| crystal | space group | functional | result |
|---|---|---|---|
| MnRhIr2 | P4/mmm | r2SCAN + SOC | orbital magnetic moment of manganese with spins along the b axis 0.058 Bohr magnetons; orbital magnetic moment of iridium with spins along the b axis -0.048 Bohr magnetons; Ir orbital moment for magnetization along the c axis -0.016 Bohr magnetons |
| RbCaVBr6 | P312 | r2SCAN + SOC | V orbital moment for magnetization along the c axis 0.008 Bohr magnetons; V orbital moment for magnetization along [1 −1 0] -0.033 Bohr magnetons |
| CrCoIr2 | Cmcm | r2SCAN + SOC | Cr orbital moment for magnetization along the c axis 0.043 Bohr magnetons; Co orbital moment for magnetization along the c axis 0.083 Bohr magnetons; orbital magnetic moment of chromium with spins along the b axis 0.061 Bohr magnetons; orbital magnetic moment of cobalt with spins along the b axis 0.074 Bohr magnetons |
| FeRhIr4 | Pmmm | r2SCAN + SOC | orbital magnetic moment of rhodium with spins along the b axis 0.005 Bohr magnetons; Fe orbital moment for magnetization along the c axis 0.101 Bohr magnetons |